Simulation summary

Compound & Symmetry & Method & Volume of the conventional unit cell (Z = 2) [Å³] \\
\hline
SrCa5Po6 & C2/m, No. 12 & r2SCAN+rVV10 & 844.3 \\